NbTi2O6 (P42/mnm) / r2SCAN meta-GGA / DOS near EF (about ±0.4 eV): 0.538 states/eV per atom
Mg6ZnIn2 (P-62m), neutral Mg vacancy (12-fold site), 27-atom cell / HSEsol / DOS near EF (about ±0.4 eV): 0.357 states/eV per atom